First-principles data

r²SCAN gives ScNb2Si2 [P4/mbm] an unscreened plasma frequency of 3.37 eV, a root-mean-square Fermi velocity of 4.17 ×10⁵ m/s, a ρλ of 19.0 ×10⁻¹⁶ Ω m², a ħω_p,min of 1.79 eV, a maximum plasma energy ħω_p of 5.27 eV and a ρλ product along the best axis of 7.99 ×10⁻¹⁶ Ω m².

r²SCAN gives Cs6ZnF8 [R-3] a shortest Zn–F distance of 2.08 angstrom and a shortest Cs–F distance of 2.84 angstrom.

r²SCAN predicts that Sc2Ir5AlB2 [P4/mbm] has a maximum ρλ over the transport axes of 314 ×10⁻¹⁶ Ω m².

r2SCAN shifted to the HSE06 gap gives Ba2CaF6 [Immm] a long-wavelength refractive index of 1.50, an optical permittivity ε_opt of 2.25, a real part of the complex refractive index at 589 nm of 1.51, a double refraction at long wavelengths of 0.005, a 589 nm birefringence of 0.005 and an Abbe number Vd of 93.